Ni2MgO3 [C2/m] by r2SCAN -> total spin moment per formula unit 0.00 μB
MnBr2 (manganese dibromide) [P-3m1] by r2SCANh (remark: in its own antiferromagnetic order) -> net magnetic moment 0.00 μB/formula unit
InZn2Pd2Ti [P-3m1] by r2SCAN -> total magnetic moment 0.00 μB/formula unit
SbAs3Se6 [P-1] by r2SCAN+rVV10 -> net magnetic moment 0.00 μB per formula unit
NiP2 (nickel diphosphide) [P2_1/c] by PBE -> total magnetization per formula unit 0.00 Bohr magnetons
Cu6GdLaCa [P6/mmm] by PBEsol (remark: another spin order may be lower) -> magnetic moment per formula unit 7.33 μB
CoMnGe2 [P6/mmm] by r2SCAN -> magnetic moment 0.00 μB per formula unit
Pd3NaH2 [P-3m1] by r2SCAN+rVV10 -> magnetic moment 0.00 μB/formula unit
K2Rb2OBr2 [I4/mmm] by r2SCAN+rVV10 -> magnetic moment 0.00 μB per formula unit
CsFeMo2O8 [P-3m1] by SCAN (remark: other calculations of this phase find no net moment) -> total magnetic moment 5.00 μB/formula unit
Nb3WIr2Pt6 [Amm2] by r2SCAN -> net moment per formula unit 0.00 μB
PdGd [Cmcm] by optB88-vdW (remark: in its own antiferromagnetic order) -> magnetic moment 0.00 μB per formula unit